Compound	Space group	Theory	Superconducting temperature at other mu star (0.10) [K]	Superconducting temperature at other mu star (0.16) [K]
Cu4 In2 Sc1 Ti1	P4/mmm	r2SCAN	0.00	0.00
Sc3SnB	Pm-3m	r2SCAN	0.00	0.00